{"formula": "Cs₂KRbSe₂", "sg": "P4̄m2", "xc": "DFT-PBEsol", "volume of the unit cell [Å³]": 263.1, "number of formula units Z": 1}
{"formula": "Li₃Te₂", "sg": "C2", "xc": "DFT (r2SCAN)", "conventional cell volume (40 atoms) [Å³]": 988.8, "volume per atom [Å³]": 24.72}
{"formula": "MoRu₈", "sg": "I4/mmm", "xc": "DFT-PBEsol", "unit cell volume [Å³]": 244.3, "number of formula units Z": 2, "volume per atom [Å³]": 13.57}
{"formula": "NbMnAl₂", "sg": "Imm2", "xc": "DFT (LDA)", "unit cell volume (8 atoms) [Å³]": 109.3}
{"formula": "Te₂SeSO₈", "sg": "Cm", "xc": "DFT (r2SCAN)", "cell volume V (24 atoms) [Å³]": 365.5}
{"formula": "Ti3SiO8", "sg": "C2/m", "xc": "rigid-ion Morse (force field)", "unit-cell volume (Z = 2) [Å³]": 237.9}
{"formula": "TlCa₂ScBr₈", "sg": "P2/m", "xc": "r2SCAN+rVV10", "conventional cell volume [Å³]": 390.8, "number of atoms in the cell": 12}
{"formula": "CsDyZnSe₃", "sg": "Cmcm", "xc": "r2SCAN+rVV10", "volume of the unit cell (Z = 4) [Å³]": 707.5}
{"formula": "Fe₃Co₄Pt", "sg": "Cmmm", "xc": "MACE-MPA-0 (machine-learned potential)", "cell volume [Å³]": 195.3, "number of atoms in the cell": 16}
{"formula": "Co4PdNi", "sg": "Amm2", "xc": "DFT-PBEsol", "volume of the unit cell (12 atoms) [Å³]": 134.3, "volume per atom [Å³]": 11.20}
{"formula": "Nb₂CuC", "sg": "P6₃/mmc", "xc": "SevenNet-l3i5 (machine-learned potential)", "cell volume V (Z = 2) [Å³]": 115.1}
{"formula": "W₂Pt", "sg": "Fm3̄m", "xc": "SevenNet-l3i5 (machine-learned potential)", "conventional cell volume [Å³]": 223.9, "number of atoms in the cell": 12}
{"formula": "CsCo₂As₂", "sg": "I4/mmm", "xc": "DFT (r2SCAN)", "volume of the conventional unit cell [Å³]": 214.7, "number of formula units Z": 2}
{"formula": "V₆AlSn", "sg": "Pm3̄", "xc": "DFT (r2SCAN)", "volume of the conventional unit cell [Å³]": 114.9, "number of atoms in the cell": 8, "volume per atom [Å³]": 14.36}
{"formula": "KAuZrS₃", "sg": "Cmcm", "xc": "PET-OMAD-S+D3(BJ) (machine-learned potential)", "volume of the unit cell (Z = 4) [Å³]": 495.5}
{"formula": "KInO₂", "sg": "R3̄m", "xc": "MACE-MPA-0 (machine-learned potential)", "cell volume (hexagonal axes, 12 atoms) [Å³]": 210.2}
{"formula": "Pb₄SSe₃", "sg": "C2/m", "xc": "DFT (LDA)", "volume of the conventional unit cell [Å³]": 422.3, "number of formula units Z": 2}
{"formula": "LiSnN", "sg": "P63mc", "xc": "DFT-PBEsol", "cell volume V [Å³]": 89.32, "number of atoms in the cell": 6}
{"formula": "Ge₂HfTiO₆", "sg": "Fm3̄m", "xc": "DFT (LDA)", "unit cell volume [Å³]": 480.5, "number of atoms in the cell": 40, "volume per atom [Å³]": 12.01}
{"formula": "Co₈AlTi₃TcSi₁₆O₅₁", "sg": "P1", "xc": "r2SCAN+U+rVV10", "unit cell volume (80 atoms) [Å³]": 1183}
{"formula": "Zn2MoO4(SeO3)", "sg": "P21", "xc": "LAK", "unit cell volume [Å³]": 312.6, "number of atoms in the cell": 22, "volume per atom [Å³]": 14.21}
{"formula": "NaWSi₂", "sg": "Cmcm", "xc": "DFT (r2SCAN)", "volume of the conventional unit cell (Z = 40) [Å³]": 3162}
{"formula": "TaSi", "sg": "Cmmm", "xc": "DFT-PBE", "volume of the unit cell (Z = 2) [Å³]": 63.32}
{"formula": "Ba₂Ge₂Bi", "sg": "P2₁/m", "xc": "DFT (r2SCAN)", "cell volume V (10 atoms) [Å³]": 346.7, "volume per atom [Å³]": 34.67}
{"formula": "Li₆S₂Se", "sg": "I4/mmm", "xc": "DFT (LDA)", "unit cell volume [Å³]": 281.0, "number of formula units Z": 2}
{"formula": "Ba₃CaSr₂Fe₂O₁₂", "sg": "P4̄", "xc": "DFT-PBEsol", "unit cell volume [Å³]": 284.3, "number of formula units Z": 1}
{"formula": "Cs2PtBr6", "sg": "Fm-3m", "xc": "PET-OMat-S (machine-learned potential)", "volume of the unit cell [Å³]": 1352, "number of formula units Z": 4}
{"formula": "LiNbCoGa", "sg": "F-43m", "xc": "DFT (r2SCAN)", "volume of the conventional unit cell (Z = 4) [Å³]": 203.7}
{"formula": "Mn₄Co₃Ge", "sg": "P6̄m2", "xc": "DFT (r2SCAN)", "unit cell volume (8 atoms) [Å³]": 102.8}
{"formula": "ZnAl2O4", "sg": "Cmcm", "xc": "r2SCAN+D3(BJ)-ATM", "unit-cell volume (Z = 4) [Å³]": 240.3}
{"formula": "BaNb4O6", "sg": "P4/mmm", "xc": "DFT (r2SCAN)", "cell volume (Z = 1) [Å³]": 144.4}
{"formula": "Sc4PtAu2Ga", "sg": "R-3m", "xc": "PET-OMat-S (machine-learned potential)", "cell volume V (hexagonal axes) [Å³]": 461.2, "number of formula units Z": 3}